DFT results

Pt(110) on Bi2MgO6(110) was studied in r2SCAN+rVV10 (remark: this method failed a lab check: work of separation), where its separation work equals 2.48 J m-2.
Within r2SCAN+rVV10, Al(110) on ThIr5(10-10), fit 2 is found to have a separation work of 4.80 J m-2, a shortest interatomic distance across the interface of 2.39 Å and a ΔΦ (film relative to the substrate) of -1.33 eV.
Within r2SCAN+rVV10, ZrN(100) on NbTe2(20-1) is found to have a separation work of 1.47 J m-2, a shortest interatomic distance across the interface of 2.96 Å and a ΔΦ (film relative to the substrate) of -2.97 eV.
Within r2SCAN+rVV10, the Ru(0001)–CaCO3(10−14) (calcite type) interface (remark: this method failed a lab check: a work of adhesion's change between two substrates) is found to have an ideal work of separation (W_sep) of 0.810 J m-2, an adhesion energy W_ad (capped at twice the metal's surface energy) of 0.814 J m-2 and a wetting angle θ of 138 deg.
the Au(001)–ZnAl2O4(001) (spinel type) interface was studied in r2SCAN+rVV10 (remark: this method failed a lab check: a work of adhesion's change between two substrates), where its ideal work of separation (W_sep) equals 0.77 J m-2, its adhesion energy W_ad (capped at twice the metal's surface energy) equals 0.77 J m-2 and its wetting angle θ equals 116 deg.
V3Si(100) on BaTe2(112) was studied in r2SCAN+rVV10 (remark: this method failed a lab check: work of separation), where its separation work equals 2.08 J m-2.
Within r2SCAN+rVV10, Ti(0001) on Si2N2O(110) (sinoite structure) (remark: this method failed its lab check) is found to have an ideal work of separation (W_sep) of 3.08 J m-2, an adhesion energy W_ad (capped at twice the metal's surface energy) of 3.08 J m-2 and a wetting angle θ of 74 deg.
GdGaO3(100) on ScNbO4(110) was studied in r2SCAN+rVV10, where its separation work equals 1.53 J m-2, its shortest interatomic distance across the interface equals 2.16 Å and its interface dipole Δ equals -1.32 eV.
ZnSnSb2(110) on PbSe(110) was studied in r2SCAN+rVV10, where its separation work equals 0.88 J m-2 and its shortest interatomic distance across the interface equals 2.54 Å.
Sr3SiO5(101) on InSb(110) was studied in r2SCAN+rVV10, where its separation work equals 0.71 J m-2, its shortest interatomic distance across the interface equals 2.12 Å and its interface dipole Δ equals -1.56 eV.
Within r2SCAN+rVV10, Ge4As2Te7(0001) on HfGeO4(001) is found to have a separation work of 0.336 J m-2, a shortest interatomic distance across the interface of 3.28 Å and an interface dipole Δ of -0.250 eV.
Within r2SCAN+rVV10, Fm-3m Au(111) on P63mc PbI2(0001) [4H polytype] (remark: this method failed a lab check: work of separation) is found to have a separation work of 0.426 J m-2.
CoSi(110) on NiAl(110) was studied in r2SCAN+rVV10, where its separation work equals 2.83 J m-2, its shortest interatomic distance across the interface equals 2.14 Å and its ΔΦ (film relative to the substrate) equals 0.147 eV.
Within r2SCAN+rVV10, TbZn(110) on Cr3C(010), fit 2 is found to have a separation work of 3.80 J m-2, a shortest interatomic distance across the interface of 2.51 Å and a ΔΦ (film relative to the substrate) of -1.07 eV.
LaMg3(100) on Ni2Ge(100) was studied in r2SCAN+rVV10, where its separation work equals 2.78 J m-2, its shortest interatomic distance across the interface equals 2.64 Å and its ΔΦ (film relative to the substrate) equals -1.69 eV.
Xe(100) on ScN(100) was studied in r2SCAN+rVV10, where its separation work equals 0.202 J m-2, its shortest interatomic distance across the interface equals 3.43 Å and its interface dipole Δ equals -0.512 eV.
Within r2SCAN+rVV10, CoGa(110) on PbS(100) (remark: this method failed a lab check: work of separation) is found to have a separation work of 1.15 J m-2.
Within r2SCAN+rVV10, cubic SrZrO3(110) on tetragonal HfO2(100) is found to have a separation work of 2.02 J m-2, a shortest interatomic distance across the interface of 2.00 Å and an interface dipole Δ of 0.0401 eV.
CaIn2P2(0001) on Rb2Te(111) was studied in r2SCAN+rVV10, where its separation work equals 0.47 J m-2, its shortest interatomic distance across the interface equals 2.97 Å and its interface dipole Δ equals 3.42 eV.
the Pt(111)–PbWO4(101) (scheelite type) interface was studied in r2SCAN+rVV10 (remark: this method failed a lab check: a work of adhesion's change between two substrates), where its ideal work of separation (W_sep) equals 0.74 J m-2, its adhesion energy W_ad (capped at twice the metal's surface energy) equals 0.74 J m-2 and its wetting angle θ equals 130 deg.
Within r2SCAN+rVV10, Fe4N(110) on HgCdTe2(100) [zincblende (110)] (remark: this method failed a lab check: work of separation) is found to have a separation work of 1.96 J m-2.
Within r2SCAN+rVV10, WN(10-10) on 4H SiC(10-10) (remark: this method failed a lab check: work of separation) is found to have a separation work of 2.32 J m-2.
Within r2SCAN+rVV10, Pd2B(110) on Mg(10-10) is found to have a separation work of 2.69 J m-2, a shortest interatomic distance across the interface of 2.33 Å and a ΔΦ (film relative to the substrate) of 0.781 eV.
Sc2O3(110) on AlInP2(112) [zincblende (110)] was studied in r2SCAN+rVV10, where its separation work equals 0.851 J m-2, its shortest interatomic distance across the interface equals 1.79 Å and its interface dipole Δ equals -1.41 eV.
Pnma LaGaO3(100) on I4mm BaSrTi2O6(100) [perovskite (110)] was studied in r2SCAN+rVV10, where its separation work equals 3.03 J m-2, its shortest interatomic distance across the interface equals 1.92 Å and its interface dipole Δ equals 0.36 eV.
Within r2SCAN+rVV10, InGaO3(11-20) on SrS(100) is found to have a separation work of 1.78 J m-2, a shortest interatomic distance across the interface of 2.41 Å and an interface dipole Δ of 1.20 eV.
Ca2Nb2O7(110) on SrF2(110) was studied in r2SCAN+rVV10, where its separation work equals 0.598 J m-2 and its shortest interatomic distance across the interface equals 2.04 Å.
Ag(100) on GeS(100), fit 2 was studied in r2SCAN+rVV10 (remark: this method failed a lab check: work of separation), where its separation work equals 0.927 J m-2.
NaLuS2(10-14) on ThNiSn(110) was studied in r2SCAN+rVV10, where its separation work equals 0.87 J m-2, its shortest interatomic distance across the interface equals 2.88 Å and its interface dipole Δ equals -0.28 eV.
Fm-3m MgSe(100) on I-42d ZnSnSb2(100) was studied in r2SCAN+rVV10, where its separation work equals 0.21 J m-2, its shortest interatomic distance across the interface equals 2.66 Å and its interface dipole Δ equals -0.41 eV.
AlF3(01-12) on BaSnF6(01-12), fit 2 was studied in r2SCAN+rVV10, where its separation work equals 1.12 J m-2, its shortest interatomic distance across the interface equals 1.73 Å and its interface dipole Δ equals 2.51 eV.
SrTiO3(110) on LiO(11-20) was studied in r2SCAN+rVV10, where its separation work equals 1.69 J m-2, its shortest interatomic distance across the interface equals 1.74 Å and its interface dipole Δ equals 1.54 eV.